Calculated properties

[PBE] hexagonal hafnium diboride: unit cell volume (3 atoms) = 29.94 Å³, volume per atom = 9.980 Å³
[SG4] FeMnNbHf (#216): unit cell volume (16 atoms) = 229.6 Å³
[HSE06] TaZnSbO₆ (#102): conventional cell volume = 205.9 Å³, number of formula units Z = 2, volume per atom = 11.44 Å³
[PBEsol] Ru₂SnPb₃O₉ (#123): unit cell volume (15 atoms) = 189.7 Å³